We ran rVV10 on CrRu6Sn (P4/mmm) and found that its volume of the conventional unit cell (Z = 1) is 117.8 Å³. When Rb2InI3 (C2/m) is calculated with r2SCAN+rVV10, the volume of the conventional unit cell (24 atoms) is 1109 Å³. We ran r²SCAN on RbAcSn<sub>2</sub>O<sub>6</sub> (Cm) and found that its unit cell volume (Z = 2) is 276.2 Å³ and its volume per atom is 13.81 Å³. We ran HSE06 on Ga<sub>3</sub>Al<sub>3</sub>P<sub>4</sub>N<sub>2</sub> (P3m1) and found that its unit cell volume (12 atoms) is 203.0 Å³ and its volume per atom is 16.92 Å³. We ran HSE06 on Ca<sub>2</sub>VO<sub>4</sub> (P4<sub>2</sub>/ncm) and found that its unit cell volume is 337.4 Å³ and its number of atoms in the cell is 28. When TaRhAuMn (I-4m2) is calculated with r²SCAN, the cell volume is 123.0 Å³, the number of atoms in the cell is 8 and the volume per atom is 15.38 Å³. We ran r²SCAN on TbIrSi3 (I4mm) and found that its unit cell volume (10 atoms) is 170.5 Å³. We ran HISS on Pt<sub>4</sub>Au (C2/m) and found that its volume of the conventional unit cell is 154.5 Å³ and its number of formula units Z is 2. We ran r²SCAN on Gd(OH)<sub>2</sub>Cl (P2<sub>1</sub>/m) and found that its unit cell volume (Z = 2) is 145.0 Å³. We ran optB88-vdW on orthorhombic SnSe (Pnma) and found that its conventional cell volume (8 atoms) is 239.5 Å³ and its volume per atom is 29.94 Å³. We ran r²SCAN on B<sub>7</sub>C<sub>4</sub>N<sub>7</sub> (Cc) and found that its unit cell volume (Z = 4) is 671.0 Å³. We ran r2SCAN+rVV10 on CsRu<sub>4</sub>P<sub>3</sub> (P4/mmm) and found that its cell volume (8 atoms) is 153.8 Å³. We ran HSE06 on MgZnS2 (Pmc21) and found that its unit-cell volume is 170.2 Å³ and its number of formula units Z is 2. When HfNbS<sub>6</sub> (Pm) is calculated with r2SCAN+D4, the volume of the conventional unit cell is 319.4 Å³ and the number of formula units Z is 2. When Cu<sub>3</sub>Rh<sub>4</sub>O<sub>8</sub> (C2/m) is calculated with r²SCAN, the conventional cell volume is 372.0 Å³ and the number of atoms in the cell is 30. We ran PBE on La<sub>2</sub>HfZrO<sub>7</sub> (Imma) and found that its volume of the conventional unit cell (44 atoms) is 637.7 Å³.